Within PET-MAD-S 1.6+D3(BJ) (machine-learned potential), CdTeMoO6 in P-421m is found to have a volume of the conventional unit cell of 249.0 Å³, a number of atoms in the cell of 18 and a volume per atom of 13.84 Å³.